First-principles data

Compound	Symmetry	observed	Functional	Remark	Result
B2 TiZn	Pm-3m	-	DFT-r2SCAN	-	density 6.18 g/cm³; cohesive energy 3.31 eV/atom; states at Fermi level 0.226 per eV per atom
SiO2-Al2O3-TiO2 glass (molar ratio 76.3:15.6:8.1)	-	-	a learned potential	-	density 2.358 g/cm³; number density 68.949 atoms/nm³; mean coordination of the cations 4.087
amorphous As33Se53S14	-	-	r2SCAN+rVV10	a learned potential made the glass	density 4.15 g/cm³
Au3Pd12Sb	P4/mmm	-	DFT-r2SCAN	-	density 13.16 g/cm³; energy above competing phases 17 meV/atom; cohesive energy 4.02 eV/atom; states at Fermi level 0.98 per eV per atom
Ge29Sb27Te24Se20 glass	-	-	r2SCAN+rVV10	a learned potential made the glass	density 5.426 g/cm³; Young's modulus 27.861 GPa; mean coordination 2.937; mean bond length 2.672 Å; formation energy -0.008 eV/atom
MgSrB2O5	P1	MgSrB2O5 (P21/c): density 3.499 g/cm³ (calculated from X-ray cell, X-ray diffraction)	DFT-r2SCAN	-	density 3.71 g/cm³; cohesive energy 6.23 eV/atom
Al3Au4AgY2	P-4m2	-	DFT-r2SCAN	elastically unstable	density 9.61 g/cm³
Hf3TaCu3Pb	I4/mmm	-	DFT-r2SCAN	-	density 12.35 g/cm³; energy above competing phases 145 meV/atom; cohesive energy 5.21 eV/atom; states at Fermi level 0.52 per eV per atom
ScGaO3	R3c	-	DFT-r2SCAN	-	density 5.10 g/cm³; energy above competing phases 57 meV/atom; cohesive energy 5.99 eV/atom
MnOF3	C2/c	-	r2SCAN+U+rVV10	-	density 3.16 g/cm³
Rh3V	P6_3/mmc	-	DFT-r2SCAN	-	density 11.09 g/cm³; mean distance to the nearest neighbour 2.644 Å; lattice constant a 5.387 Å; lattice constant c 4.287 Å; mean distance from the Rh site to its 12 nearest neighbours 2.671 Å
Ag3Sn	Fm-3m	Ag3Sn (Pmmn): density 9.83 g/cm³ (aged filings)	DFT-PBEsol	-	density 10.01 g/cm³; energy above competing phases 40 meV/atom; states at Fermi level 0.22 per eV per atom
Nb2PdBa3O9	P-3m1	-	DFT-r2SCAN	-	density 6.61 g/cm³; energy above competing phases 30 meV/atom; cohesive energy 6.06 eV/atom
aragonite CaCO3	-	density 2.93 g/cm³ (aragonite, specific gravity); CaCO3 (R-3c): cohesive energy 2849.3 kJ/mol (298 K, standard enthalpy of atomisation)	DFT-r2SCAN	-	density 2.97 g/cm³; energy above competing phases -223 meV/atom; cohesive energy 6.08 eV/atom
YWN3	Cc	-	DFT-r2SCAN	-	density 5.26 g/cm³; cohesive energy 6.34 eV/atom
Ra8C3P3	R-3m	-	DFT-r2SCAN	-	density 4.81 g/cm³; cohesive energy 3.70 eV/atom